Simulation summary

crystal  space group  theory  result
Pd8P2S  C2/m  r²SCAN  average Bader charge of Pd 0.03 e; average Bader charge of P 0.10 e; average Bader charge of S -0.46 e
Cu2NiO6Te  I212121, #24  r2SCAN+U  average Bader charge of Cu 1.27 e; average Bader charge of Ni 1.37 e; average Bader charge of Te 3.39 e; average Bader charge of O -1.22 e